DFT results

compound & symmetry & case & functional & remark & result & experimental value \\
\hline
VAl$_{12}$ intermetallic & Im$\bar{3}$, cubic & - & r²SCAN & - & crystal density 2.92 g/cm3; ΔE vs. competing phases 35 meV per atom; cohesion energy 3.74 eV per atom; Fermi-level density of states 0.43 per eV per atom & - \\
CeMn2Ge2 & I4/mmm & - & r²SCAN & - & crystal density 6.90 g/cm3 & - \\
barium lanthanum antimonide (Ba$_{3}$La$_{2}$Sb$_{4}$) & P2$_{1}$/c, monoclinic & - & r2SCAN+rVV10 & - & crystal density 5.75 g/cm3; ΔE vs. competing phases 28 meV per atom; cohesion energy 4.32 eV per atom & - \\
indium bismuth antimonide (In$_{2}$BiSb) & P2/m, monoclinic & - & r2SCAN+rVV10 & - & crystal density 6.71 g/cm3; ΔE vs. competing phases 52 meV per atom; Fermi-level density of states 0.03 per eV per atom & - \\
LiScO2 & I41/amd & - & r2SCAN+rVV10 & - & crystal density 3.47 g/cm3; ΔE vs. competing phases -72 meV per atom; cohesion energy 6.18 eV per atom & - \\
amorphous Sb$_{0.47}$Te$_{0.53}$ & - & - & r2SCAN+rVV10 & a learned potential made the glass & mass per unit volume 5.901 g/cm3; elastic modulus (E) 20.396 GPa; average coordination number Z 2.667; average bond distance 2.889 Å; energy of formation ΔE$_{f}$ 0.021 eV per atom & - \\
La2CoGaO6 & Pmma & - & r2SCAN+rVV10 & - & crystal density 7.42 g/cm3; ΔE vs. competing phases -7 meV per atom; cohesion energy 6.20 eV per atom & - \\
KCoPO4·H2O & Pc & - & r2SCAN+U & - & crystal density 3.18 g/cm3; ΔE vs. competing phases 1 meV per atom & - \\
Mg2AlSbN4 & Pmn21 & - & r²SCAN & - & crystal density 4.20 g/cm3; ΔE vs. competing phases 20 meV per atom; cohesion energy 4.39 eV per atom & - \\
yttrium lutetium aluminum oxide (YLu$_{5}$Al$_{2}$O$_{2}$) & I4/mmm, tetragonal & - & r²SCAN & - & crystal density 8.947 g/cm3; mean NN distance 2.480 Å; cell length a 6.462 Å; c-axis length 9.330 Å; average bond length from Y to its 2 closest atoms 2.403 Å; average bond length from Lu to its 2 closest atoms 2.281 Å & - \\
rubidium nitride (RbN) & P4/nmm, tetragonal & - & r²SCAN & - & crystal density 2.22 g/cm3; ΔE vs. competing phases 15 meV per atom; cohesion energy 2.90 eV per atom; Fermi-level density of states 0.72 per eV per atom & - \\
KRu2(P2O7)2 & P-1 & - & r²SCAN & - & crystal density 3.74 g/cm3 & - \\
huntite CaMg$_{3}$C$_{4}$O$_{12}$ & - & - & r²SCAN & - & crystal density 2.89 g/cm3; ΔE vs. competing phases 5 meV per atom; cohesion energy 5.85 eV per atom & density = 2.88 g/cm³ (huntite, X-ray) \\
Hf3WN6 & P1 & no spin & r²SCAN & - & crystal density 10.82 g/cm3; cohesion energy 7.05 eV per atom & - \\
Cd$_{4}$Te$_{3}$Se & P$\bar{4}$3m, cubic & - & r2SCAN+rVV10 & - & crystal density 5.74 g/cm3; ΔE vs. competing phases 11 meV per atom; cohesion energy 2.50 eV per atom & - \\
lanthanum platinum zinc germanide (La$_{2}$Pt$_{3}$ZnGe$_{4}$) & P$\bar{4}$m2, tetragonal & - & r²SCAN & - & crystal density 10.4 g/cm3 & - \\